DFT results

crystal & space group & experimental value & theory & result \\
\hline
tetragonal barium tungstate (BaWO4) & - & linear thermal expansion coefficient 18.35 10⁻⁶/K (scheelite, along c, 303 K, X-ray powder diffraction), heat capacity 133.8 J/(mol K) (298 K), standard entropy 154.1 J/(mol K) (298 K) & r2SCAN meta-GGA & directionally averaged linear coefficient of thermal expansion (CTE) at 300 K 11.50 ppm/°C; overall Grueneisen parameter (T = 300 K) 1.141; Cp(300 K) 117.42 J/(mol K); 298.15 K entropy 153.84 J/(mol K) \\
Y₄GeAsS₂ & P2/m & - & r2SCAN meta-GGA & energy above hull (E_hull) 15 meV atom⁻¹; cohesion energy 5.55 eV/atom; total density of states (TDOS) at EF 0.21 per eV per atom; unenhanced Sommerfeld coefficient γ 4.00 mJ/(mol K²); mass density 5.05 g/cm^3 \\